gold tantalum oxide AuTaO3 (space group C2/m), (110) surface plane by r2SCAN+rVV10 (remark: about 0.3 eV less on a face of like energy) => E_vac − E_CBM (semilocal DFT) 4.58 eV, semilocal ionisation potential IP = E_vac − EV 6.28 eV
thulium hafnium oxide Tm2Hf2O7 (space group P1), (10-1) surface plane by r2SCAN (remark: from the mean of two faces 1.9 eV apart; a learned potential puts a cut that couldn't be used 0.32 J/m² lower; 4f levels left out) => E_vac − E_CBM (semilocal DFT) 1.05 eV, semilocal ionisation potential IP = E_vac − EV 5.57 eV
barium lead titanium oxide BaPbTi2O6 (space group Amm2), (010) surface plane by r2SCAN (remark: a learned potential puts a cut that couldn't be used 0.17 J/m² lower) => E_vac − E_CBM (semilocal DFT) 3.40 eV, semilocal ionisation potential IP = E_vac − EV 5.67 eV
Ag2HgSiSe2S2 (space group C2), (100) surface by r2SCAN+rVV10 => E_vac − E_CBM (semilocal DFT) 4.41 eV, semilocal ionisation potential IP = E_vac − EV 5.19 eV
LiNbF6 (space group R-3), (01-12) surface by r2SCAN+rVV10 => E_vac − E_CBM (semilocal DFT) 4.76 eV, semilocal ionisation potential IP = E_vac − EV 10.90 eV
barium lanthanum oxide Ba3La4O9 (space group R3), (02-21) surface plane by r2SCAN (remark: a learned potential puts a cut that couldn't be used 0.19 J/m² lower) => E_vac − E_CBM (semilocal DFT) 0.02 eV, semilocal ionisation potential IP = E_vac − EV 3.37 eV